DFT results

formula & symmetry & method & calculated band gap [eV] \\
\hline
tetragonal HSr9Tl4 & I4/m & r2SCAN & 0.00 \\
monoclinic C11H15N3O6S & P21 & HSE06 & 4.83 \\